DFT results

| crystal | symmetry | functional | result |
|---|---|---|---|
| C16H19N2Sb | P-1 | r2SCAN+rVV10 | Bader partial charge averaged over N sites -1.42 e; Bader partial charge averaged over H sites 0.04 e; Bader partial charge averaged over C sites 0.02 e; Bader partial charge averaged over Sb sites 1.66 e |
| GaSnBr5 | Cc | r2SCAN+rVV10 | Bader partial charge averaged over Ga sites 1.40 e; Bader partial charge averaged over Sn sites 1.19 e; Bader partial charge averaged over Br sites -0.52 e |
| Ba3Pt2 | R-3c | r²SCAN | Bader partial charge averaged over Ba sites 1.11 e; Bader partial charge averaged over Pt sites -1.67 e |
| Ta2NiB3 | Fmmm | r²SCAN | Bader partial charge averaged over Ta sites 1.65 e; Bader partial charge averaged over Ni sites -0.97 e; Bader partial charge averaged over B sites -0.77 e |
| Ni6Sn2P | P-62m | r²SCAN | Bader partial charge averaged over Ni sites -0.03 e; Bader partial charge averaged over Sn sites 0.28 e; Bader partial charge averaged over P sites -0.37 e |
| KMgPuCl6 | P-31c | r2SCAN+U | Bader partial charge averaged over K sites 0.89 e; Bader partial charge averaged over Mg sites 1.75 e; Bader partial charge averaged over Pu sites 2.08 e; Bader partial charge averaged over Cl sites -0.78 e |
| La11Ni4Zn9 | Cmmm | r²SCAN | Bader partial charge averaged over La sites 1.13 e; Bader partial charge averaged over Ni sites -1.09 e; Bader partial charge averaged over Zn sites -0.90 e |
| La2PdO4 | Cmce | r²SCAN | Bader partial charge averaged over La sites 2.11 e; Bader partial charge averaged over Pd sites 0.78 e; Bader partial charge averaged over O sites -1.25 e |